Simulation summary

vdW-DF3-opt1 run on ZrTiTe4 (C2/m), 1 GPa finished: density of states within about 0.2 eV of the Fermi energy = 0.392 states/eV per atom